Simulation summary

[DFT-r2SCAN] CuGa2Se4 (I-42m) (remark: metallic, and in good metals electrons carry most of the heat): bulk modulus divided by modulus of rigidity = 2.13, longitudinal speed of sound = 3.69 km/s, S-wave velocity VS = 1.98 km/s, average acoustic velocity = 2.21 km/s, Debye temperature (ΘD) = 231 K, minimum lattice thermal conductivity = 0.52 W m-1 K-1
[DFT-r2SCAN] Y2Pt4InSi3 (P-4m2): bulk elastic modulus = 151 GPa
[r²SCAN+rVV10] tetragonal Ir3Si (001) on a rhombohedral Bi2Te3 (0001) substrate: closest atomic contact across the interface = 2.64 Å, interface dipole barrier = 0.858 eV
[r²SCAN+U] Ra2Pu2O7 (Imma): 6d orbital population per Pu atom (occupied states) = 1.6, occupied Pu 6d band centre relative to the VBM = -3.35 eV, 5f orbital population per Pu atom (occupied states) = 4.6, occupied Pu 5f band centre relative to the VBM = -1.93 eV, 2p orbital population per O atom (occupied states) = 4.8, occupied O 2p band centre relative to the VBM = -2.48 eV